Ca1 O12 P4 Sn1 in #15; DFT-r2SCAN; mean Bader charge (Ca): 1.70 e; mean Bader charge (Sn): 1.61 e; mean Bader charge (P): 3.88 e; mean Bader charge (O): -1.57 e
LuAg6O8Cl in Fm-3m; DFT-r2SCAN; mean Bader charge (Ag): 1.05 e; mean Bader charge (Lu): 2.27 e; mean Bader charge (Cl): -0.76 e; mean Bader charge (O): -0.97 e